Simulation summary

Formula & Symmetry & System & Method & Result \\
\hline
Ca3IrN3 & P6_3/m, No. 176 & - & r2SCAN meta-GGA & worst-axis ρ_0λ 72.2 ×10⁻¹⁶ Ω m² \\
B2 PdIn & - & biaxially strained by +3% in the (111) plane & r2SCAN meta-GGA & V/N 18.2 A^3/atom \\